Q: What does r2SCAN meta-GGA give for Li2Ac3Tl4 (C2/m, no. 12)?
A: The states at Fermi level with spin-orbit coupling is 0.47 per eV per atom.

Q: What does r2SCAN meta-GGA give for Sr2Pt3AuAs4 (P-4m2, no. 115)?
A: The states at Fermi level with spin-orbit coupling is 0.32 per eV per atom.

Q: What does r2SCAN meta-GGA give for Ba3Au4In7 (C2/m, no. 12)?
A: The states at Fermi level with spin-orbit coupling is 0.55 per eV per atom.

Task: estimate the r²SCAN+rVV10 result for BaAg2Bi2 (P2_1/m, no. 11).
Answer: states at Fermi level with spin-orbit coupling 0.34 per eV per atom

Task: estimate the r2SCAN meta-GGA result for Ta6WFe (I4/mmm, no. 139).
Answer: states at Fermi level with spin-orbit coupling 0.73 per eV per atom and cohesive energy with spin-orbit coupling 7.18 eV/atom

Q: What does r2SCAN meta-GGA give for Sr2Ir2Sn (C2/c)?
A: The states at Fermi level with spin-orbit coupling is 0.19 per eV per atom.

Task: estimate the r2SCAN meta-GGA result for Ba2Pt3CuGa4 (P-4m2, no. 115).
Answer: states at Fermi level with spin-orbit coupling 0.52 per eV per atom

Task: estimate the r2SCAN meta-GGA result for Ca6AgAu3 (P21/m).
Answer: states at Fermi level with spin-orbit coupling 0.61 per eV per atom

Task: estimate the r2SCAN meta-GGA result for CoPa2ZrS5 (Cmc21).
Answer: states at Fermi level with spin-orbit coupling 0.47 per eV per atom

Q: What does r2SCAN meta-GGA give for TaNi2Cu (Pmmn, no. 59)?
A: The states at Fermi level with spin-orbit coupling is 0.51 per eV per atom and the cohesive energy with spin-orbit coupling is 5.35 eV/atom.

Q: What does r2SCAN meta-GGA give for WCo3Ni4 (I4/mmm, no. 139)?
A: The states at Fermi level with spin-orbit coupling is 0.72 per eV per atom and the cohesive energy with spin-orbit coupling is 4.92 eV/atom.

Q: What does r2SCAN meta-GGA give for TiPd8Sb2 (Immm, no. 71)?
A: The states at Fermi level with spin-orbit coupling is 0.30 per eV per atom.

Task: estimate the r2SCAN meta-GGA result for Mn3InSb5 (P6/mmm, no. 191).
Answer: states at Fermi level with spin-orbit coupling 0.47 per eV per atom

Q: What does r²SCAN+rVV10 give for Cs2YbInI6 (Fm-3m, no. 225)?
A: The states at Fermi level with spin-orbit coupling is 0.78 per eV per atom.

Task: estimate the r²SCAN+rVV10 result for Ba2IrZnN (P4/mmm, no. 123).
Answer: states at Fermi level with spin-orbit coupling 0.45 per eV per atom

Task: estimate the r²SCAN+U+rVV10 result for CsHgCo2Br8 (R-3, no. 148).
Answer: states at Fermi level with spin-orbit coupling 0.95 per eV per atom

Task: estimate the r2SCAN meta-GGA result for BaSrSnGe (Amm2, no. 38).
Answer: states at Fermi level with spin-orbit coupling 0.29 per eV per atom

Q: What does r2SCAN meta-GGA give for CaAu2Zn10 (Fmmm, no. 69)?
A: The states at Fermi level with spin-orbit coupling is 0.32 per eV per atom.

Task: estimate the r2SCAN meta-GGA result for Sc5Al2Bi2 (Cmce, no. 64).
Answer: states at Fermi level with spin-orbit coupling 0.57 per eV per atom

Q: What does r2SCAN meta-GGA give for La2BiO5 (P2_1/c, no. 14)?
A: The states at Fermi level with spin-orbit coupling is 0.05 per eV per atom.

Q: What does r2SCAN meta-GGA give for LaRhIr2 (R-3m)?
A: The states at Fermi level with spin-orbit coupling is 0.82 per eV per atom and the cohesive energy with spin-orbit coupling is 6.08 eV/atom.

Task: estimate the r2SCAN meta-GGA result for La2CuNpS5 (Cmc2_1, no. 36).
Answer: states at Fermi level with spin-orbit coupling 0.10 per eV per atom

Q: What does r2SCAN meta-GGA give for Ru2WAl (Fm-3m, no. 225)?
A: The states at Fermi level with spin-orbit coupling is 0.85 per eV per atom and the cohesive energy with spin-orbit coupling is 6.20 eV/atom.

Task: estimate the r2SCAN meta-GGA result for Ni6Rh5Pt (Immm).
Answer: states at Fermi level with spin-orbit coupling 1.07 per eV per atom and cohesive energy with spin-orbit coupling 4.89 eV/atom

Q: What does r2SCAN meta-GGA give for Y3PtGe3 (C2/m, no. 12)?
A: The states at Fermi level with spin-orbit coupling is 0.49 per eV per atom.

Q: What does r2SCAN meta-GGA give for CaAuIn4 (Cmcm, no. 63)?
A: The states at Fermi level with spin-orbit coupling is 0.25 per eV per atom.

Q: What does r2SCAN meta-GGA give for YCoIr2Ga4 (R-3m)?
A: The states at Fermi level with spin-orbit coupling is 0.41 per eV per atom.

Task: estimate the r2SCAN meta-GGA result for Sc6AuGa3 (P2_1/m, no. 11).
Answer: states at Fermi level with spin-orbit coupling 0.59 per eV per atom

Q: What does r2SCAN meta-GGA give for Y6Mg23Pt (Fm-3m, no. 225)?
A: The states at Fermi level with spin-orbit coupling is 0.72 per eV per atom and the cohesive energy with spin-orbit coupling is 2.47 eV/atom.

Task: estimate the r²SCAN+rVV10 result for Pd4SnSb12 (Im-3, no. 204).
Answer: states at Fermi level with spin-orbit coupling 0.46 per eV per atom

Q: What does r2SCAN meta-GGA give for Ba2Ag4GaSn3 (P-4m2)?
A: The states at Fermi level with spin-orbit coupling is 0.47 per eV per atom.

Task: estimate the r2SCAN meta-GGA result for MgAu8In2 (C2/m, no. 12).
Answer: states at Fermi level with spin-orbit coupling 0.25 per eV per atom